Computed values

Within r2SCAN+rVV10, NpSb3Se8Tl3 (R-3m, No. 166) is found to have a basal-plane hole effective mass of 0.29 m_0 and a c-axis hole mass m_h,c of 0.26 m_0. Within r2SCAN+rVV10, Na2CdBr2Cl2 (Cmmm) is found to have an effective hole mass parallel to a of 0.56 m_0 and a c-axis hole mass m_h,c of 1.3 m_0. cinnabar-type HgSe was studied in r2SCAN+rVV10, where its basal-plane hole effective mass equals 1.1 m_0 and its c-axis hole mass m_h,c equals 3.4 m_0. Experiment gives HgSe (zinc blende, F-43m) a hole mass of 0.78 m_e (single value) and a hole mass of 0.78 m_e. AsS6Sb3 (Pmc21, No. 26) was studied in r2SCAN+rVV10, where its effective hole mass parallel to a equals 1.3 m_0, its c-axis hole mass m_h,c equals 1.8 m_0 and its b-axis hole effective mass equals 2.0 m_0. Within r2SCAN meta-GGA, Cs3SmSb2O6 (P-3m1) is found to have a basal-plane hole effective mass of 1.1 m_0 and a c-axis hole mass m_h,c of 1.8 m_0. Within r2SCAN meta-GGA, Ca3Cu3O16P4 (P21/c, No. 14) is found to have a b-axis hole effective mass of 1.6 m_0 and an effective hole mass parallel to a of 30 m_0. ZnMn3O7·3H2O (R-3) was studied in r2SCAN+U+rVV10, where its basal-plane hole effective mass equals 10 m_0 and its c-axis hole mass m_h,c equals 7.8 m_0. Within r2SCAN meta-GGA, Cu2InO4 (I41/a) is found to have a basal-plane hole effective mass of 4.2 m_0 and a c-axis hole mass m_h,c of 3.2 m_0. Within r2SCAN+rVV10, C6H10Cl2N2 (C2/c, No. 15) is found to have an effective hole mass along a direction tilted 5° from the c axis of 1.6 m_0, a hole effective mass at 5° from the a* axis of 4.2 m_0 and a b-axis hole effective mass of 8.6 m_0. BaBr6CsSc (P-31c, No. 163) was studied in r2SCAN+rVV10, where its basal-plane hole effective mass equals 16 m_0 and its c-axis hole mass m_h,c equals 5.8 m_0. CsFe2Se3 (Cmcm) was studied in r2SCAN+rVV10, where its c-axis hole mass m_h,c equals 1.3 m_0, its effective hole mass parallel to a equals 4.1 m_0 and its b-axis hole effective mass equals 4.6 m_0. Within r2SCAN+rVV10, K4NpS8Sm3 (R-3m, No. 166) is found to have a basal-plane hole effective mass of 1.5 m_0 and a c-axis hole mass m_h,c of 34 m_0. Within r2SCAN meta-GGA, As3BaF15 (P212121, No. 19) is found to have a b-axis hole effective mass of 4.3 m_0. Ag3Cl6LiNa2 (C2/m, No. 12) was studied in r2SCAN meta-GGA, where its valence-band hole effective mass at an angle of 11° to the reciprocal axis c* equals 1.7 m_0, its hole effective mass at 11° from the a axis equals 3.5 m_0 and its b-axis hole effective mass equals 4.1 m_0. Within r2SCAN meta-GGA, O7Ti2Y2 (P21, No. 4) is found to have a hole eff. mass (14° from [101]) of 1.9 m_0, a hole eff. mass (17° from [10−1]) of 2.8 m_0 and a b-axis hole effective mass of 5.6 m_0. Within r2SCAN+U, Ba2K3O6W (P-1, No. 2) is found to have a hole eff. mass (8° from [11−1]) of 9.8 m_0, a hole eff. mass (17° from [101]) of 22 m_0 and a hole eff. mass (22° from [1−1−1]) of 34 m_0. Within r2SCAN meta-GGA, CaPdO(AsO4) (P-1) is found to have a m_h* (5° from b) of 1.7 m_0, an effective hole mass along a direction tilted 24° from the c axis of 7.8 m_0 and a hole effective mass at 8° from the a* axis of 17 m_0. GeMn2Se4 (I-42m, No. 121) was studied in r2SCAN+rVV10, where its basal-plane hole effective mass equals 2.9 m_0 and its c-axis hole mass m_h,c equals 4.1 m_0. C12H34B12N4 (P-1) was studied in r2SCAN+rVV10, where its hole eff. mass (5° from [11−1]) equals 5.7 m_0, its hole eff. mass (19° from [1−11]) equals 19 m_0 and its hole eff. mass (12° from [011]) equals 28 m_0. Within r2SCAN meta-GGA, 2H-CuO2Y is found to have a basal-plane hole effective mass of 2.6 m_0 and a c-axis hole mass m_h,c of 12 m_0. Na2PtH4 (I4/mmm) was studied in r2SCAN meta-GGA, where its basal-plane hole effective mass equals 9.3 m_0 and its c-axis hole mass m_h,c equals 1.4 m_0. AuInSe2 (P-421m) was studied in r2SCAN+rVV10, where its basal-plane hole effective mass equals 1.2 m_0 and its c-axis hole mass m_h,c equals 0.83 m_0. Rb4CaBr6 (R-3c) was studied in r2SCAN+rVV10, where its basal-plane hole effective mass equals 12 m_0 and its c-axis hole mass m_h,c equals 19 m_0.